| Crystal | Symmetry | Method | Remark | Result | experiment |
|---|---|---|---|---|---|
| monoclinic Ba$_{2}$Sr$_{2}$MnFeTaWO$_{12}$ | Cc | r2SCAN meta-GGA | - | largest atomic moment 3.99 μB; magnetisation 0.00 T; lead of parallel spins over the best other order -95 meV per magnetic atom | - |
| Nd63W | Fm-3m | r2SCAN meta-GGA | 4f moments left out; the magnetic order is undecided | largest atomic moment 0.36 μB; magnetisation 0.00 T; size of the spin polarisation at Fermi level 0.00 % | - |
| Ti2V3O10 | Pmn21 | HSEsol | the magnetic order is undecided | largest atomic moment 0.78 μB; magnetisation 0.24 T; lead of parallel spins over the best other order -1 meV per magnetic atom | - |
| trigonal Ta$_{2}$V$_{4}$O$_{9}$ | P-3c1 | HSE06 hybrid DFT | - | largest atomic moment 2.18 μB; magnetisation 0.00 T; lead of parallel spins over the best other order -194 meV per magnetic atom | - |
| monoclinic BaSr$_{2}$Y$_{2}$Cu$_{2}$PtO$_{10}$ | Cm | r²SCAN+U+rVV10 | - | largest atomic moment 0.64 μB; magnetisation 0.00 T; lead of parallel spins over the best other order -3 meV per magnetic atom | - |
| trigonal Al$_{2}$IrO$_{6}$ | P321 | r2SCAN meta-GGA | - | largest atomic moment 1.06 μB; magnetisation 0.00 T; lead of parallel spins over the best other order -82 meV per magnetic atom | - |
| monoclinic La$_{24}$Al$_{7}$RhO$_{48}$ | Cm | DFT (PBEsol) | the magnetic order is undecided | largest atomic moment 0.86 μB; magnetisation 0.02 T; lead of parallel spins over the best other order 0.0 meV per magnetic atom | - |
| orthorhombic Co$_{13}$Ni$_{3}$ | Amm2 | r2SCAN meta-GGA | - | largest atomic moment 1.94 μB; magnetisation 1.74 T; size of the spin polarisation at Fermi level 65 %; lead of parallel spins over the best other order 137 meV per magnetic atom | - |
| ThMn2Co3 | P6/mmm | r2SCAN meta-GGA | - | largest atomic moment 3.17 μB; magnetisation 1.33 T; size of the spin polarisation at Fermi level 66 %; lead of parallel spins over the best other order 54 meV per magnetic atom | - |
| tetragonal CePt$_{3}$B | P4mm | r2SCAN meta-GGA | the magnetic order is undecided | largest atomic moment 0.86 μB; magnetisation 0.13 T; size of the spin polarisation at Fermi level 65 %; lead of parallel spins over the best other order 1 meV per magnetic atom | - |
| Sr7AgTi6Ir2O24 | P1 | HSE06 hybrid DFT | - | largest atomic moment 0.80 μB; magnetisation 0.07 T | - |
| hexagonal Gd$_{25}$Rh$_{53}$ | P-6m2 | r2SCAN meta-GGA | the magnetic order is undecided | largest atomic moment 7.13 μB; magnetisation 1.48 T; size of the spin polarisation at Fermi level 8 %; lead of parallel spins over the best other order 1 meV per magnetic atom | - |
| tetragonal HgMnTe$_{2}$ | P-4m2 | r²SCAN+rVV10 | - | largest atomic moment 4.31 μB; magnetisation 0.00 T; lead of parallel spins over the best other order -67 meV per magnetic atom | - |
| LiGdCu8Cd2Sn4Se4S12 | Pm | r2SCAN meta-GGA | the magnetic order is undecided | largest atomic moment 6.96 μB; magnetisation 0.12 T; lead of parallel spins over the best other order -1 meV per magnetic atom | - |
| Ta2VRu | Fm-3m | r2SCAN meta-GGA | - | largest atomic moment 0.90 μB; magnetisation 0.15 T; size of the spin polarisation at Fermi level 78 %; lead of parallel spins over the best other order 24 meV per magnetic atom | - |
| tetragonal CoNi$_{8}$ | I4/mmm | r2SCAN meta-GGA | - | largest atomic moment 2.08 μB; magnetisation 0.97 T; size of the spin polarisation at Fermi level 68 %; lead of parallel spins over the best other order 69 meV per magnetic atom | - |
| monoclinic Ca$_{3}$Fe$_{2}$Cu$_{2}$As$_{4}$ | Pm | r2SCAN meta-GGA | - | largest atomic moment 2.92 μB; magnetisation 0.00 T; size of the spin polarisation at Fermi level 0.00 %; lead of parallel spins over the best other order -81 meV per magnetic atom | - |
| La3NiO4 | P-3m1 | r2SCAN meta-GGA | the magnetic order is undecided | largest atomic moment 0.43 μB; size of the spin polarisation at Fermi level 27 %; lead of parallel spins over the best other order -1 meV per magnetic atom | - |
| tetragonal MnNi$_{15}$Ge$_{4}$ | P4/mmm | r2SCAN meta-GGA | the magnetic order is undecided | largest atomic moment 3.60 μB; magnetisation 0.39 T; size of the spin polarisation at Fermi level 53 %; lead of parallel spins over the best other order 1 meV per magnetic atom | - |
| Ba24CrZr5O36 | P-1 | r2SCAN meta-GGA | the magnetic order is undecided | largest atomic moment 1.70 μB; magnetisation 0.02 T; lead of parallel spins over the best other order 0.0 meV per magnetic atom | - |
| monoclinic Ni$_{2}$Fe$_{2}$O$_{5}$ | C2/m | r²SCAN+U | - | largest atomic moment 3.92 μB; magnetisation 0.00 T; lead of parallel spins over the best other order -164 meV per magnetic atom | - |
| orthorhombic Mg$_{2}$Co$_{5}$B$_{4}$ | Pbam | r2SCAN meta-GGA | - | largest atomic moment 1.11 μB; magnetisation 0.40 T; size of the spin polarisation at Fermi level 46 %; lead of parallel spins over the best other order 18 meV per magnetic atom | - |
| rhombohedral Mn$_{2}$AlHf$_{2}$N$_{5}$ | R3m | r2SCAN meta-GGA | - | largest atomic moment 3.69 μB; magnetisation 0.00 T; lead of parallel spins over the best other order -336 meV per magnetic atom | - |
| cubic UPt$_{3}$ | Pm-3m | r2SCAN meta-GGA | - | largest atomic moment 2.00 μB; magnetisation 0.35 T; size of the spin polarisation at Fermi level 93 %; lead of parallel spins over the best other order 17 meV per magnetic atom | UPt3 (phase not stated): ordered moment = 0.02 μB (for U, low temperature ordered moment) |
| triclinic BiInNbTe$_{5}$ | P1 | r²SCAN+rVV10 | - | largest atomic moment 0.50 μB; magnetisation 0.00 T | - |
| Ni4Cu5 | I4/mmm | r²SCAN+rVV10 | - | largest atomic moment 0.49 μB; magnetisation 0.00 T; size of the spin polarisation at Fermi level 0.00 %; lead of parallel spins over the best other order -5 meV per magnetic atom | - |
| tetragonal Sc$_{3}$Co$_{4}$Pd$_{2}$In$_{3}$ | I4/mmm | r2SCAN meta-GGA | - | largest atomic moment 1.44 μB; magnetisation 0.00 T; size of the spin polarisation at Fermi level 0.00 %; lead of parallel spins over the best other order -75 meV per magnetic atom | - |
| orthorhombic Tl$_{3}$MnO$_{6}$ | Ibca | r²SCAN+U+rVV10 | the magnetic order is undecided | largest atomic moment 3.40 μB; magnetisation 0.00 T; size of the spin polarisation at Fermi level 0.00 %; lead of parallel spins over the best other order -1 meV per magnetic atom | - |
| tetragonal MgCo$_{2}$Zn | I4/mmm | r2SCAN meta-GGA | the magnetic order is undecided | largest atomic moment 1.48 μB; magnetisation 0.60 T; size of the spin polarisation at Fermi level 13 % | - |
| monoclinic LaYIrO$_{5}$ | C2/m | HSE06 hybrid DFT | the magnetic order is undecided | largest atomic moment 1.03 μB; magnetisation 0.00 T | - |
| monoclinic Mn$_{2}$SnGe | P2$_{1}$/m | r2SCAN meta-GGA | the magnetic order is undecided | largest atomic moment 3.70 μB; magnetisation 1.00 T; size of the spin polarisation at Fermi level 20 %; lead of parallel spins over the best other order 0.0 meV per magnetic atom | - |
| tetragonal V$_{6}$MnGa | P4/mmm | r2SCAN meta-GGA | - | largest atomic moment 1.82 μB; magnetisation 0.15 T; size of the spin polarisation at Fermi level 40 %; lead of parallel spins over the best other order 9 meV per magnetic atom | - |